Calculations on YbBi2O4Cl [P4/mmm] with HSE yield a calculated lowest direct bandgap of 2.75 eV.

Calculations on CdAg2GeO4 [I-4] with HSE yield a calculated lowest direct bandgap of 1.58 eV, a calculated band gap including spin-orbit coupling of 0.83 eV and a calculated minimum vertical band gap in the presence of SOC of 1.55 eV.

With HSE, we obtain for CuPS [Pnma] a calculated lowest direct bandgap of 0.71 eV.

Calculations on Rb2HfO4H2 [C2/m] with HSE yield a calculated lowest direct bandgap of 5.59 eV, a calculated band gap including spin-orbit coupling of 5.49 eV and a calculated minimum vertical band gap in the presence of SOC of 5.57 eV.

With r²SCAN, we obtain for CeLi2P2 [P-3m1] a calculated lowest direct bandgap of 0.95 eV.